Computed values

Crystal; Symmetry; Theory; Silver 4d occupation number per atom; Centroid of the occupied Ag 4d PDOS (EF = 0) [eV]; Chlorine 3p occupation number per atom; Centroid of the occupied Cl 3p PDOS (EF = 0) [eV]
rhombohedral NaAgCl3; R-3c; r2SCAN; 9.5; -3.47; 5.6; -2.42